Simulation summary

Within DFT-r2SCAN, ScRh5Zn4 in P4/mmm is found to have a hyperbolic window width of 0.00 eV and a mean imaginary part of the interband dielectric function from 800 to 2500 nm of 26.